DFT results

crystal	space group	theory	result
W2AlB2	P4/mbm	r2SCAN	orbital-resolved DOS at E_F for W 5d (eV⁻¹ per W atom) 0.72; orbital-resolved DOS at E_F for Al 3p (eV⁻¹ per Al atom) 0.081; orbital-resolved DOS at E_F for B 2p (eV⁻¹ per B atom) 0.061
covellite CuS	P6_3/mmc, #194	r2SCAN	orbital-resolved DOS at E_F for Cu 3d (eV⁻¹ per Cu atom) 0.24; orbital-resolved DOS at E_F for S 3p (eV⁻¹ per S atom) 0.29
Cs3Mo6O2(PO4)2(P2O7)4	P-1	r2SCAN+U	orbital-resolved DOS at E_F for Mo 4d (eV⁻¹ per Mo atom) 0.37; orbital-resolved DOS at E_F for P 3p (eV⁻¹ per P atom) 0.007; orbital-resolved DOS at E_F for O 2p (eV⁻¹ per O atom) 0.035
As3 C3 Ta4 V2	C2/c, #15	r2SCAN	orbital-resolved DOS at E_F for Ta 5d (eV⁻¹ per Ta atom) 0.47; orbital-resolved DOS at E_F for V 3d (eV⁻¹ per V atom) 1.33; orbital-resolved DOS at E_F for C 2p (eV⁻¹ per C atom) 0.071; orbital-resolved DOS at E_F for As 4s (eV⁻¹ per As atom) 0.015; orbital-resolved DOS at E_F for As 4p (eV⁻¹ per As atom) 0.14
O15 P5 V1	P2_1/m, #11	r2SCAN+rVV10	orbital-resolved DOS at E_F for V 3d (eV⁻¹ per V atom) 1.04; orbital-resolved DOS at E_F for P 3p (eV⁻¹ per P atom) 0.018; orbital-resolved DOS at E_F for O 2p (eV⁻¹ per O atom) 0.32
Ba4Ag2Ga	R-3m	r2SCAN	orbital-resolved DOS at E_F for Ba 5d (eV⁻¹ per Ba atom) 0.58; orbital-resolved DOS at E_F for Ag 4d (eV⁻¹ per Ag atom) 0.029; orbital-resolved DOS at E_F for Ga 4s (eV⁻¹ per Ga atom) 0.017; orbital-resolved DOS at E_F for Ga 4p (eV⁻¹ per Ga atom) 1.34
Ge3 La2 Zn2	Cmcm, #63	r2SCAN	orbital-resolved DOS at E_F for La 5d (eV⁻¹ per La atom) 0.60; orbital-resolved DOS at E_F for La 4f (eV⁻¹ per La atom) 0.13; orbital-resolved DOS at E_F for Zn 3d (eV⁻¹ per Zn atom) 0.013; orbital-resolved DOS at E_F for Ge 4s (eV⁻¹ per Ge atom) 0.054; orbital-resolved DOS at E_F for Ge 4p (eV⁻¹ per Ge atom) 0.34
Ga2 Ir4 Ni1 Zn1	P4/mmm, #123	r2SCAN	orbital-resolved DOS at E_F for Ni 3d (eV⁻¹ per Ni atom) 0.99; orbital-resolved DOS at E_F for Ir 5d (eV⁻¹ per Ir atom) 0.40; orbital-resolved DOS at E_F for Zn 3d (eV⁻¹ per Zn atom) 0.011; orbital-resolved DOS at E_F for Ga 4s (eV⁻¹ per Ga atom) 0.016; orbital-resolved DOS at E_F for Ga 4p (eV⁻¹ per Ga atom) 0.094
Hf2 Pt1 Zn1	Amm2, #38	r2SCAN	orbital-resolved DOS at E_F for Hf 5d (eV⁻¹ per Hf atom) 0.97; orbital-resolved DOS at E_F for Pt 5d (eV⁻¹ per Pt atom) 0.23; orbital-resolved DOS at E_F for Zn 3d (eV⁻¹ per Zn atom) 0.024
Fe1 Hf1 S3 Tl1	Cmcm, #63	r2SCAN	orbital-resolved DOS at E_F for Tl 6s (eV⁻¹ per Tl atom) 0.004; orbital-resolved DOS at E_F for Tl 6p (eV⁻¹ per Tl atom) 0.038; orbital-resolved DOS at E_F for Fe 3d (eV⁻¹ per Fe atom) 0.92; orbital-resolved DOS at E_F for Hf 5d (eV⁻¹ per Hf atom) 0.13; orbital-resolved DOS at E_F for S 3p (eV⁻¹ per S atom) 0.039
Al3 La2 Mn1	P6_3/mmc, #194	r2SCAN	orbital-resolved DOS at E_F for La 5d (eV⁻¹ per La atom) 0.69; orbital-resolved DOS at E_F for La 4f (eV⁻¹ per La atom) 0.083; orbital-resolved DOS at E_F for Mn 3d (eV⁻¹ per Mn atom) 0.44; orbital-resolved DOS at E_F for Al 3p (eV⁻¹ per Al atom) 0.19
Cu1 Ho1 P2	P4/nmm, #129	r2SCAN	orbital-resolved DOS at E_F for Ho 5d (eV⁻¹ per Ho atom) 0.14; orbital-resolved DOS at E_F for Cu 3d (eV⁻¹ per Cu atom) 0.11; orbital-resolved DOS at E_F for P 3p (eV⁻¹ per P atom) 0.25
La4RhPS2	P2/m	r2SCAN+rVV10	orbital-resolved DOS at E_F for La 5d (eV⁻¹ per La atom) 1.13; orbital-resolved DOS at E_F for La 4f (eV⁻¹ per La atom) 0.10; orbital-resolved DOS at E_F for Rh 4d (eV⁻¹ per Rh atom) 0.43; orbital-resolved DOS at E_F for P 3p (eV⁻¹ per P atom) 0.10; orbital-resolved DOS at E_F for S 3p (eV⁻¹ per S atom) 0.046
ordered NbW0.75Mo0.25	Pmmm, #47	r2SCAN	orbital-resolved DOS at E_F for Nb 4d (eV⁻¹ per Nb atom) 0.40; orbital-resolved DOS at E_F for W 5d (eV⁻¹ per W atom) 0.53; orbital-resolved DOS at E_F for Mo 4d (eV⁻¹ per Mo atom) 0.52
Pd1 Rh5 Te8	F-43m, #216	r2SCAN	orbital-resolved DOS at E_F for Pd 4d (eV⁻¹ per Pd atom) 0.32; orbital-resolved DOS at E_F for Rh 4d (eV⁻¹ per Rh atom) 0.59; orbital-resolved DOS at E_F for Te 5s (eV⁻¹ per Te atom) 0.026; orbital-resolved DOS at E_F for Te 5p (eV⁻¹ per Te atom) 0.41
Ga1 Ru5 Si2 Zr2	P4/mbm, #127	r2SCAN	orbital-resolved DOS at E_F for Zr 4d (eV⁻¹ per Zr atom) 0.31; orbital-resolved DOS at E_F for Ru 4d (eV⁻¹ per Ru atom) 0.41; orbital-resolved DOS at E_F for Ga 4s (eV⁻¹ per Ga atom) 0.012; orbital-resolved DOS at E_F for Ga 4p (eV⁻¹ per Ga atom) 0.095; orbital-resolved DOS at E_F for Si 3p (eV⁻¹ per Si atom) 0.10
EuPb2Bi	P4/mmm	r2SCAN+rVV10	orbital-resolved DOS at E_F for Eu 5d (eV⁻¹ per Eu atom) 0.42; orbital-resolved DOS at E_F for Eu 4f (eV⁻¹ per Eu atom) 0.38; orbital-resolved DOS at E_F for Pb 6s (eV⁻¹ per Pb atom) 0.049; orbital-resolved DOS at E_F for Pb 6p (eV⁻¹ per Pb atom) 0.57; orbital-resolved DOS at E_F for Bi 6s (eV⁻¹ per Bi atom) 0.067; orbital-resolved DOS at E_F for Bi 6p (eV⁻¹ per Bi atom) 0.34
Hf2Ti4Sn3C3	C2/c	r2SCAN	orbital-resolved DOS at E_F for Hf 5d (eV⁻¹ per Hf atom) 0.45; orbital-resolved DOS at E_F for Ti 3d (eV⁻¹ per Ti atom) 0.77; orbital-resolved DOS at E_F for Sn 5s (eV⁻¹ per Sn atom) 0.022; orbital-resolved DOS at E_F for Sn 5p (eV⁻¹ per Sn atom) 0.21; orbital-resolved DOS at E_F for C 2p (eV⁻¹ per C atom) 0.051
IrIn4S	Imma	r2SCAN	orbital-resolved DOS at E_F for Ir 5d (eV⁻¹ per Ir atom) 0.27; orbital-resolved DOS at E_F for In 5s (eV⁻¹ per In atom) 0.049; orbital-resolved DOS at E_F for In 5p (eV⁻¹ per In atom) 0.25; orbital-resolved DOS at E_F for S 3p (eV⁻¹ per S atom) 0.19
TmMg2	P63/mmc	r2SCAN	orbital-resolved DOS at E_F for Tm 5d (eV⁻¹ per Tm atom) 1.56
Hf3Pt4	R-3	r2SCAN	orbital-resolved DOS at E_F for Hf 5d (eV⁻¹ per Hf atom) 0.59; orbital-resolved DOS at E_F for Pt 5d (eV⁻¹ per Pt atom) 0.17
Ba3 Bi7 Pt2	P2/m, #10	r2SCAN+rVV10	orbital-resolved DOS at E_F for Ba 5d (eV⁻¹ per Ba atom) 0.32; orbital-resolved DOS at E_F for Pt 5d (eV⁻¹ per Pt atom) 0.31; orbital-resolved DOS at E_F for Bi 6s (eV⁻¹ per Bi atom) 0.047; orbital-resolved DOS at E_F for Bi 6p (eV⁻¹ per Bi atom) 0.49
In4 Pd2 Sc1	P4/mmm, #123	r2SCAN	orbital-resolved DOS at E_F for Sc 3d (eV⁻¹ per Sc atom) 0.93; orbital-resolved DOS at E_F for Pd 4d (eV⁻¹ per Pd atom) 0.20; orbital-resolved DOS at E_F for In 5s (eV⁻¹ per In atom) 0.055; orbital-resolved DOS at E_F for In 5p (eV⁻¹ per In atom) 0.23
B4 Ir4 Tb1	P4_2/n, #86	r2SCAN	orbital-resolved DOS at E_F for Tb 5d (eV⁻¹ per Tb atom) 0.26; orbital-resolved DOS at E_F for Ir 5d (eV⁻¹ per Ir atom) 0.34; orbital-resolved DOS at E_F for B 2p (eV⁻¹ per B atom) 0.090